First-principles data

TaTiCo3Cu (R3m) / SOGGA11 / volume of the unit cell (hexagonal axes) 239.2 Å³ / number of formula units Z 3
BaCdPb (P63/mmc) / HSE06 / unit cell volume (6 atoms) 215.8 Å³
Li4OBr2 (I4/mmm, #139) / PBE / cell volume V (Z = 2) 216.0 Å³
MnRhBi3 (Cmmm, #65) / r2SCAN+rVV10 / cell volume (Z = 4) 500.6 Å³ / volume per atom 25.03 Å³
RuCoNi (Pmm2, #25) / MACE-MPA-0 (machine-learned potential) / volume of the conventional unit cell 72.87 Å³ / number of formula units Z 2 / volume per atom 12.15 Å³
Na2LiGaI4 (I4/mmm) / PBEsol / volume of the unit cell (Z = 2) 501.4 Å³
Eu3PBi (P-6m2, #187) / PBE / volume of the conventional unit cell 198.0 Å³ / number of atoms in the cell 5
YGaBr6 (Fm-3m, #225) / revPBE0 / volume of the unit cell 1221 Å³ / number of formula units Z 4
VMo2Al (P4_2/mmc, #131) / r2SCAN / unit cell volume (8 atoms) 117.5 Å³
Hf7Ta(P2O7)8 (P1) / r2SCAN / conventional cell volume (80 atoms) 1175 Å³ / volume per atom 14.69 Å³
SbS2 (P21) / r2SCAN+rVV10 / unit-cell volume (24 atoms) 577.2 Å³
pyrite-type SiP2 (Pa-3) / rVV10 / unit-cell volume (Z = 4) 195.5 Å³